monoclinic ZrO2 in P21/c, Ca on Zr's site next to Y on Zr's site by PBE0 (remark: the host may rearrange around Ca_Zr–Y_Zr(-1); the host may rearrange around Ca_Zr(0)) -> E_b for Ca(Zr) (q = 0) + Y(Zr) (q = -1) -> (Ca(Zr)–Y(Zr)) (q = -1) (positive means attraction) 0.41 eV